Calculated properties

crystal  space group  system  theory  result
CsSbSTe  R3m  -  DFT-LDA  lowest zone-center optical phonon frequency (negative if imaginary) 48.00 1/cm
α-VIr  -  +2.4% [010] uniaxial strain  HSE12s  lowest zone-center optical phonon frequency (negative if imaginary) 128.7 1/cm
PbHg3Te4  P-43m  -  DFT (PBEsol)  lowest zone-center optical phonon frequency (negative if imaginary) 10.44 1/cm
MgZn4S4Te  R3m  -  DFT (PBEsol)  lowest zone-center optical phonon frequency (negative if imaginary) 36.77 1/cm
GeSiO4  Cmmm  -  r2SCAN meta-GGA  lowest zone-center optical phonon frequency (negative if imaginary) 196.1 1/cm; orientation-averaged phonon thermal conductivity at 300 K 55.07 W/m·K; Tr(κL)/3 at 300 K with zero isotopic mass variance 57.74 W/m·K
FePdCu2  P4mm  -  r2SCAN meta-GGA  lowest zone-center optical phonon frequency (negative if imaginary) 115.5 1/cm
HgIn4P4Te  R3m  -  MACE-MPA-0 (machine-learned potential)  lowest zone-center optical phonon frequency (negative if imaginary) 20.81 1/cm
irarsite (IrAsS)  P213  -  r2SCAN meta-GGA  lowest zone-center optical phonon frequency (negative if imaginary) 129.5 1/cm; orientation-averaged phonon thermal conductivity at 300 K 35.01 W/m·K; Tr(κL)/3 at 300 K with zero isotopic mass variance 35.40 W/m·K
K2Mg2Si2O7  P-31m  at 1.5 GPa  SevenNet-0+D3(BJ) (machine-learned potential)  lowest zone-center optical phonon frequency (negative if imaginary) 140.0 1/cm
K2TlTaSe4  I-42m  under biaxial strain of -3.6% in the (001) plane  DFT (PBEsol)  lowest zone-center optical phonon frequency (negative if imaginary) 42.46 1/cm; direction-averaged optical dielectric constant 6.169; static refractive index n(0) averaged over directions 2.484; birefringence (ne − no) 0.430
LiRu2Si  Fm-3m  with the lattice vectors of LiCo2Si  MACE-MPA-0 (machine-learned potential)  lowest zone-center optical phonon frequency (negative if imaginary) 260.6 1/cm
AgCu5  P4/mmm  external pressure of 20 GPa  r2SCAN meta-GGA  lowest zone-center optical phonon frequency (negative if imaginary) 100.6 1/cm